When the Ti-Ni-Al compound TiNi2Al3 [P4/mmm] is calculated with r²SCAN, the real part of the relative permittivity at 633 nm is -2.7 and the imaginary permittivity ε″ at 633 nm is 19.
We ran r²SCAN+U shifted to the HSE06 gap on the lithium cobalt oxide Li3Co9O16 [P1] and found that its theoretical blueshift of the absorption onset from the bandgap is 0.16 eV, its direct absorption onset at α = 10 μm⁻¹ is 2.49 eV, its absorption coefficient at 589 nm from direct transitions is 4.2 per μm and its theoretical maximum power conversion efficiency of a 0.5 μm thick solar cell from direct absorption is 21.5 %.
We ran r²SCAN on the hafnium manganese germanide HfMnGe [P4/nmm] and found that its Hf atomic magnetic moment μ(Hf) is -0.10 Bohr magnetons, its Mn atomic magnetic moment μ(Mn) is 3.39 Bohr magnetons and its Ge atomic magnetic moment μ(Ge) is -0.05 Bohr magnetons.
When the Au-In compound Au4In [Imma] is calculated with r²SCAN, the plasma frequency ω_p is 6.77 eV, the v_F,rms is 11.1 ×10⁵ m/s, the figure of merit ρ_0λ is 12.5 ×10⁻¹⁶ Ω m², the minimum plasma frequency is 5.64 eV, the largest intraband plasma frequency is 7.45 eV and the ρλ product along the best axis is 10.5 ×10⁻¹⁶ Ω m².
We ran GGA-PBEsol on Rb4HIBr2 [P2/m] and found that its Hill shear modulus is 6.19 GPa, its isotropic Young's modulus in the Voigt–Reuss–Hill (VRH) scheme is 15.86 GPa, its Poisson's ratio (Voigt–Reuss–Hill average) is 0.282, its longitudinal wave speed c_L in a polycrystal is 2.498 km s⁻¹ and its transverse sound velocity v_t of the polycrystalline aggregate is 1.377 km s⁻¹.
We ran r²SCAN+rVV10 on the gallium telluride Ga3Te2 [C2/m] and found that its total magnetic moment per atom is 0.00 μB/atom.
We ran r²SCAN+rVV10 on a-B-H-N (30 at.% H and 21 at.% N, balance B, 2.272 g/cm3) (remark: a learned potential made the glass) and found that its mean Born effective charge of boron is 0.84 e, its mean Born effective charge of hydrogen is -0.02 e and its mean Born effective charge of nitrogen is -1.99 e.
When Ba2RhTeO6 [R-3m] is calculated with r²SCAN with spin–orbit coupling (remark: The undoped crystal's own electrons and holes change the coefficient by 10 μV/K or more up to 10¹⁸ per cm³ at 900 K, and the second set's often at heavier doping and lower temperature too. Those values hang on the gap, and on giving electrons and holes the same relaxation time. r2SCAN usually makes a gap too narrow. HSE06 gives these bands a gap of 1.47 eV), the intrinsic electron or hole concentration at 600 K is 4.6e+16 cm^-3 and the intrinsic electron or hole concentration at 900 K is 1.3e+18 cm^-3.
When a neutral Ca vacancy (V_{Ca}) in calcium germanide Ca5Ge4 [C2/m] (2a site (0, 0, 0), Ca-rich conditions) is calculated with r²SCAN, the formation energy before relaxation is 1.35 eV.
We ran r²SCAN+rVV10 on the copper platinum fluoride CuPt2F12 [P-1] (temp. 300 K) and found that its median speed of heat-carrying phonons along the lowest-κ direction is 0.98 km s⁻¹ and its median lifetime of heat-carrying phonons along the direction of lowest thermal conductivity is 13 ps.
When the La-Pt-In compound La4Pt2In5 [P2/m] is calculated with r²SCAN, the imaginary part of the interband dielectric function at 0.5 eV is 83, the imaginary part of the interband dielectric function at 0.75 eV is 53, the imaginary part of the interband dielectric function at 1 eV is 37, the imaginary part of the interband dielectric function at 1.25 eV is 27, the imaginary part of the interband dielectric function at 1.5 eV is 22 and the imaginary part of the interband dielectric function at 2 eV is 14.
When the (110) facet of Nb-Cr compound NbCr [Pm-3m] (film thickness 8.7 Å) is calculated with LDA (remark: doubtful: it includes the strain energy of another functional's geometry), the specific surface energy is 3.02 J m-2.
We ran r²SCAN shifted to the HSE06 gap on the potassium sodium thallium oxide K2NaTlO3 [P21/c] and found that its theoretical blueshift of the absorption onset from the bandgap is 0.03 eV, its direct absorption onset at α = 10 μm⁻¹ is 3.13 eV, its absorption coefficient at 589 nm from direct transitions is 0.00 per μm and its theoretical maximum power conversion efficiency of a 0.5 μm thick solar cell from direct absorption is 8.7 %.
We ran HSE on the tungsten manganese telluride WMn3Te8 [R-3m] and found that its total magnetic moment per atom is 0.95 μB/atom.
We ran HSE on LaSiBO5 [P31] and found that its theoretical bandgap energy is 7.18 eV.
We ran r²SCANh on the yttrium silver oxide YAgO2 [R-3m] and found that its high-frequency relative permittivity is 4.33, its lowest optical phonon frequency at Γ is 90 cm-1 and its max. Gamma-point phonon frequency (incl. LO/TO splitting) is 656 cm-1.
We ran r²SCAN with HSE06's shift on a-Ge0.28Sb0.39Se0.33 (remark: a learned potential made the glass) and found that its refractive index (1550 nm) is 4.751.
When Sc2IrZn [P4/mmm] is calculated with r²SCAN, the total DOS at the Fermi energy calculated with SOC is 0.54 per eV per atom and the cohesive energy E_c including the spin-orbit interaction is 4.73 eV per atom.
When the calcium bismuth nitride Ca3BiN [P63/mmc] is calculated with r²SCAN+rVV10, the conduction-band effective mass is 0.19 m₀.
We ran r²SCAN shifted to the HSE06 gap on Cu2Te2O5Br2 [P-4] and found that its direct absorption onset at α = 1 μm⁻¹ is 2.93 eV, its theoretical blueshift of the absorption onset from the bandgap is 0.12 eV, its direct absorption onset at α = 10 μm⁻¹ is 3.10 eV, its absorption coefficient at 589 nm from direct transitions is 0.00 per μm and its theoretical maximum power conversion efficiency of a 0.5 μm thick solar cell from direct absorption is 5.3 %.
When the Mg-Pt-Zn compound MgPtZn4 [P6/mmm] is calculated with r²SCAN, the energy width ΔE of the hyperbolic window is 0.00 eV and the ⟨ε_2^inter⟩ (800–2500 nm) is 37.
We ran r²SCAN+U on the thallium copper fluoride TlCu4F7 [Immm] and found that its theoretical E_g^SOC is 0.00 eV.
When the rubidium uranium plutonium oxide Rb2U3PuO12 [R-3m] is calculated with r²SCAN shifted to the HSE06 gap, the RI at 589 nm (polarization ⊥ c) is 1.96 and the index of refraction along c at a wavelength of 589 nm is 2.02.
When the (101) facet of magnesium zinc selenide MgZn2Se3 [Cc] (MgZn2Se3-terminated, with MgZn2Se3 beneath) is calculated with r²SCAN, the average surface energy is 0.46 J m-2 and the mean direction-averaged surface stress (tensile positive) is 0.2 N/m.